Computed values

SnSi4C [P3m1], -3% biaxial strain in the (0001) plane | r2SCAN+rVV10 | electronic density of states near the Fermi level (within about 0.4 eV): 0.228 states/eV per atom | strain energy: 15.70 meV per atom | mean biaxial stress (tension positive): -4.965 GPa
trigonal Ru3Ir [P3m1] | DFT-LDA (remark: doubtful: the k-mesh, or the interpolation on it, may be too coarse) | electronic density of states near the Fermi level (within about 0.4 eV): 0.832 states/eV per atom
triclinic Au5GaSn4 [P1], In atom occupying a Sn lattice site (site 2 of 4), 1 of 12 replaced | optB88-vdW | electronic density of states near the Fermi level (within about 0.4 eV): 0.394 states/eV per atom
tetragonal LaMnNP [P4/nmm], in the ferromagnetic phase | DFT (PBEsol) | electronic density of states near the Fermi level (within about 0.4 eV): 0.445 states/eV per atom | spin polarisation in the vicinity of the Fermi level: -14.37 % | largest local magnetic moment (spin contribution): 1.412 μ_B
monoclinic Ge5C7 [Cm], -1.2% (001) biaxial strain | DFT (PBEsol) (remark: doubtful: the cell may not be fully relaxed) | electronic density of states near the Fermi level (within about 0.4 eV): 0.210 states/eV per atom
tetragonal YRhBC [P4/nmm] | TM | electronic density of states near the Fermi level (within about 0.4 eV): 0.461 states/eV per atom
tetragonal V2MoRu3 [P4/mmm] | r2SCAN meta-GGA | electronic density of states near the Fermi level (within about 0.4 eV): 1.034 states/eV per atom
trigonal InGa14Al9N15P9 [P31m] | HSE06 hybrid DFT | electronic density of states near the Fermi level (within about 0.4 eV): 0.042 states/eV per atom
monoclinic Zr2Pt2Te2SSe5 [Pm] | r2SCAN+rVV10 | electronic density of states near the Fermi level (within about 0.4 eV): 0.146 states/eV per atom | alloy formation enthalpy from the Pm parent compounds Zr2Pt2S3Se5 and Zr2Pt2Te3Se5: 30.39 meV per atom
trigonal TaNb3W2C3 [P3m1], neutral Nb antisite on the Ta site, 36-site supercell | HSE06 hybrid DFT | electronic density of states near the Fermi level (within about 0.4 eV): 0.305 states/eV per atom
cubic Ti2MnFe [Pm-3m] | DFT-LDA | electronic density of states near the Fermi level (within about 0.4 eV): 0.811 states/eV per atom | spin polarisation in the vicinity of the Fermi level: -12.19 % | largest local magnetic moment (spin contribution): 0.421 μ_B
Hf2Sn2S2Se5Te [P3m1], 4 + 4 superlattice | rev-vdW-DF2 | electronic density of states near the Fermi level (within about 0.4 eV): 0.182 states/eV per atom
P-Ti3AlC, Zn atom occupying an Al lattice site, 1 of 8 replaced | r2SCAN+rVV10+SOC | electronic density of states near the Fermi level (within about 0.4 eV): 0.605 states/eV per atom
tetragonal CuTi2Sb3 [P-4m2] | DFT (PBEsol) | electronic density of states near the Fermi level (within about 0.4 eV): 0.718 states/eV per atom
monoclinic In2AlGaN3As [Pm] | DFT-LDA | electronic density of states near the Fermi level (within about 0.4 eV): 0.129 states/eV per atom
tetragonal VCuZn6 [P4/mmm], neutral vacant vanadium site, 32-site supercell | HSE06 hybrid DFT | electronic density of states near the Fermi level (within about 0.4 eV): 0.252 states/eV per atom | spin polarisation in the vicinity of the Fermi level: 3.78 % | cell spin magnetic moment: 5.671 μ_B | largest local magnetic moment (spin contribution): 2.057 μ_B